{"compound": "tetragonal Mo5 Ta2 Ti1", "space_group": "#139", "method": "DFT-PBEsol", "unit-cell volume (16 atoms) [Å³]": 253.0}